Simulation summary

DFT (r2SCAN) run on Ca₄LaTe₅ (space group I4/mmm) finished: 633 nm reflectivity contrast between light polarizations = 3 points, avg. imaginary dielectric constant from band-to-band transitions (800–2500 nm) = 3.1, spectrally averaged (700–1350 nm) volume-normalised absorption of a small nanosphere in water = 5.4 μm² per μm³, spectrally averaged (400–700 nm) volume-normalised absorption of a small nanosphere in water = 2.1 μm² per μm³
r²SCAN+rVV10 run on Zr₇N₈ (space group P1̄) finished: 633 nm reflectivity contrast between light polarizations = 10 points, avg. imaginary dielectric constant from band-to-band transitions (800–2500 nm) = 20.3, spectrally averaged (700–1350 nm) volume-normalised absorption of a small nanosphere in water = 6.7 μm² per μm³, spectrally averaged (400–700 nm) volume-normalised absorption of a small nanosphere in water = 33.2 μm² per μm³